First-principles data

HSE06 predicts that N(O) in corundum-type V₂O₃ (1 out of 24) has a near-Fermi-level density of states (DOS, window half-width ≈ 0.4 eV) of 0.011 states/eV per atom, a net spin magnetization integrated over the cell of 31 μ_B and a maximum site-projected spin moment of 1.661 μ_B.
vdW-DF predicts that MgAg2GeSe4 in Ama2 has a near-Fermi-level density of states (DOS, window half-width ≈ 0.4 eV) of 0.402 states/eV per atom.
r²SCAN gives Zr₃Sc₃Ru₂Pd₄ in I4/mmm, tetragonal a near-Fermi-level density of states (DOS, window half-width ≈ 0.4 eV) of 0.633 states/eV per atom.
HSE06 gives WSi in P4/nmm a near-Fermi-level density of states (DOS, window half-width ≈ 0.4 eV) of 0.216 states/eV per atom.
HSE06 predicts that Cu(Ir) (site 4 of 4) in VIr₈Ni₂ in P-1, triclinic (1 out of 24) has a near-Fermi-level density of states (DOS, window half-width ≈ 0.4 eV) of 0.674 states/eV per atom.
PBEsol predicts that ordered Ga₄.₅In₁.₅N in P-3m1, trigonal has a near-Fermi-level density of states (DOS, window half-width ≈ 0.4 eV) of 0.416 states/eV per atom.
r2SCAN+SOC gives neutral Nbᵢ in Nb₁₀Si₇ in P-31m, trigonal (34-atom simulation cell) (remark: doubtful: the average over energy may be far from the value at the Fermi level itself, and can even change the other way) a near-Fermi-level density of states (DOS, window half-width ≈ 0.4 eV) of 0.477 states/eV per atom.
r²SCAN predicts that neutral Srᵢ in Sr₈Sb₅S in I-4, tetragonal (28-atom simulation cell) has a near-Fermi-level density of states (DOS, window half-width ≈ 0.4 eV) of 0.003 states/eV per atom.